Calculated properties

Crystal  Symmetry  Theory  Vibrational entropy at 50 K [J/(mol K)]  Vibrational entropy at 100 K [J/(mol K)]  Vibrational entropy at 200 K [J/(mol K)]  Vibrational entropy at 298 K [J/(mol K)]  Vibrational entropy at 600 K [J/(mol K)]  Vibrational entropy at 1000 K [J/(mol K)]
Mg3MnTe4  #31  r2SCAN+rVV10  57.6  130.4  240.0  312.8  448.0  549.6
Nb3Se4  #176  DFT (r2SCAN)  17.5  66.5  156.8  219.8  337.4  425.6
stannite Cu2ZnGeTe4  -  r2SCAN+rVV10  51.2  130.4  246.4  321.6  458.4  559.2
Cs2Li14Pb3O14  #71  DFT (r2SCAN)  46  148  393  620  1115  1518
Ag2S2O7  #2  DFT (r2SCAN)  47  109  201  270  420  548
Ba2ZnSe3  #62  r2SCAN+rVV10  38.4  105.0  196.2  253.2  356.4  432.0
NiAuF  #31  DFT (r2SCAN)  13.5  36.9  74.7  100.8  150.6  188.4
Ag3TiF7  #160  DFT (r2SCAN)  43  116  236  327  504  641
MnCr2Se3S  #8  DFT (r2SCAN)  16.8  65.1  154.0  216.3  333.2  421.4
Fe3O2(PO4)2  #14  r2SCAN+U  14  56  158  248  453  628
V3B2  P4/mbm  DFT (r2SCAN)  0.5  7.5  36.5  67.5  139.5  199.5
ZnCr5S8  I-4m2  DFT (r2SCAN)  18  81  227  342  570  745
CaAl2Ge2O8  #147  DFT (r2SCAN)  13  53  144  225  407  560
Nd2O2(O2)  #12  DFT (r2SCAN)  8.4  33.0  87.0  132.0  224.4  298.2
In2(CN2)3  #167  DFT (r2SCAN)  15  53  131  196  337  459
K4(CO3)2·3H2O  #15  r2SCAN+rVV10  40  132  286  397  643  859
AgMnSe2  #160  DFT (r2SCAN)  37.6  80.0  138.8  176.4  245.2  295.6
Li2U3O7(PO4)2  #141  DFT (r2SCAN)  46  141  319  460  770  1030
RuB  Immm  DFT (r2SCAN)  1.0  6.4  20.6  33.6  63.0  87.0
AgMgCo2F8  #38  r2SCAN+U  22  80  203  299  492  642
Rb5SiO4(OH)  #12  DFT (r2SCAN)  56  146  277  368  551  695
SmMoO4F  #14  DFT (r2SCAN)  14.0  45.5  108.5  157.5  261.8  346.5
pyrochlore Lu2Mn2O7  -  r2SCAN+U  15  50  129  200  363  496
Y2ZrS5  #62  DFT (r2SCAN)  15.2  61.6  156.0  224.8  357.6  458.4